Calculated properties

Within BLYP, Al2C2Ta3Ti in P3m1, #156 is found to have a calculated band gap of 0.00 eV.